Simulation summary

- FeGe2 (iron digermanide) in I4/mcm, no. 140: GGA-PBEsol volume per atom 14 A^3/atom
- KNaTiO3 in C2/c: r²SCAN+rVV10 crystallographic density Dx 3.12 g/cm³, decomposition energy ΔEd (compound minus competing phases) -14 meV/atom, E_coh 5.30 eV/atom